Computed values

[PET-MAD-S 1.6 (machine-learned potential)] LaRhNP (P4/nmm): cell volume (8 atoms) = 126.1 Å³, volume per atom = 15.76 Å³
[BEEF-vdW] SrLaCo (Cmcm): cell volume = 393.7 Å³, number of atoms in the cell = 12
[r²SCAN] Sc4C (P-3m1): unit-cell volume (Z = 1) = 105.1 Å³
[SevenNet-0 (machine-learned potential)] Ba2RuCdN (P4/mmm): unit cell volume (5 atoms) = 142.9 Å³
[MACE-MPA-0 (machine-learned potential)] alpha-cristobalite silica (P4_12_12): unit cell volume = 186.1 Å³, number of formula units Z = 4
[MACE-MPA-0 (machine-learned potential)] Au2Cu3NiBi2 (Amm2): unit cell volume (Z = 2) = 292.0 Å³
[r²SCAN] MnGaSi (P4/nmm): unit cell volume (6 atoms) = 84.30 Å³
[SevenNet-l3i5 (machine-learned potential)] Mg4ZnSe5 (R3m): unit-cell volume (hexagonal axes) = 790.7 Å³, number of atoms in the cell = 30
[r²SCAN] Th3Te (P4/nmm): unit-cell volume (8 atoms) = 260.2 Å³, volume per atom = 32.52 Å³
[r²SCAN] Hf3ZrC2N2 (P4/mmm): unit cell volume (8 atoms) = 97.33 Å³
[r²SCAN+SOC] Sn2GePb5 (R3m): cell volume V (hexagonal axes) = 906.9 Å³, number of atoms in the cell = 24
[HSE06] Ba2AuH3 (P-3m1): cell volume = 132.7 Å³, number of atoms in the cell = 6, volume per atom = 22.12 Å³
[HSE06] YScZr6Cu4 (I4mm): unit cell volume (Z = 2) = 482.5 Å³
[GGA-PBEsol] Ag5Al3 (R3m): unit cell volume (hexagonal axes, Z = 3) = 391.9 Å³, volume per atom = 16.33 Å³
[GGA-PBEsol] InAl4P4Sb (R3m): cell volume V (hexagonal axes) = 689.0 Å³, number of formula units Z = 3
[r²SCAN] SrLaAg2Ge2 (P-3m1): volume of the conventional unit cell (6 atoms) = 150.0 Å³
[HSE06] In3Al2NAs4 (R3m): unit cell volume (hexagonal axes, 30 atoms) = 702.8 Å³
[LDA] rutile titanium dioxide: cell volume = 60.21 Å³, number of atoms in the cell = 6, volume per atom = 10.04 Å³
[r²SCAN] BaSrPtGaO2 (P4/nmm): cell volume V = 229.0 Å³, number of atoms in the cell = 12
[r²SCAN] ScZrIn2 (P4/mmm): unit cell volume (4 atoms) = 88.28 Å³
[GGA-PBE] Zn5SeTe4 (R3m): unit cell volume (hexagonal axes) = 857.9 Å³, number of formula units Z = 3
[GGA-PBEsol] Ag5Sn (R32): cell volume V (hexagonal axes, 18 atoms) = 316.4 Å³, volume per atom = 17.58 Å³
[r²SCAN+rVV10] BeAl2Ge2As4 (Pc): unit-cell volume (Z = 4) = 769.0 Å³
[r²SCAN+rVV10] CeSnI6 (P-31c): unit cell volume (Z = 2) = 673.1 Å³